DFT results

Nb$_{7}$B$_{4}$C$_{4}$ (Immm, No. 71)
functional: r²SCAN
modulus of rigidity (G): 199 GPa
Young modulus: 487 GPa
transverse contraction ratio: 0.22
crystallographic density D$_{x}$: 7.51 g/cm^3
modulus of hydrostatic compression: 293 GPa
elastic anisotropy (universal index): 0.14

(010) CdZn$_{3}$Te$_{4}$ surface (Cm, No. 8), film thickness 10.9 Å
functional: HSE06
surface electron affinity χ: 3.3 eV